Calculated properties

compound & space group & method & result \\
\hline
rhombohedral Ti6GaC & R-3 & r2SCAN & plasma frequency ω_p 2.06 eV; RMS Fermi velocity 2.09 ×10⁵ m/s; product of electrical resistivity ρ and carrier mean free path λ 26.1 ×10⁻¹⁶ Ω m²; minimum plasma frequency 1.94 eV; Drude plasma energy (maximum over directions) 2.29 eV; ρ × λ (best axis) 21.5 ×10⁻¹⁶ Ω m² \\
monoclinic ZrTi2Ni2Pd2As4 & Pm & r2SCAN & plasma frequency ω_p 0.93 eV; RMS Fermi velocity 1.89 ×10⁵ m/s; product of electrical resistivity ρ and carrier mean free path λ 112 ×10⁻¹⁶ Ω m²; minimum plasma frequency 0.72 eV; Drude plasma energy (maximum over directions) 1.10 eV; ρ × λ (best axis) 78.0 ×10⁻¹⁶ Ω m² \\
tetragonal Zr4TaIn3 & I4/mmm & r2SCAN & plasma frequency ω_p 1.87 eV; RMS Fermi velocity 2.92 ×10⁵ m/s; product of electrical resistivity ρ and carrier mean free path λ 43.0 ×10⁻¹⁶ Ω m²; minimum plasma frequency 1.68 eV; Drude plasma energy (maximum over directions) 1.95 eV; ρ × λ (best axis) 38.5 ×10⁻¹⁶ Ω m² \\
trigonal YSc2As3 & P-3m1 & r2SCAN & plasma frequency ω_p 2.37 eV; RMS Fermi velocity 6.91 ×10⁵ m/s; product of electrical resistivity ρ and carrier mean free path λ 61.4 ×10⁻¹⁶ Ω m² \\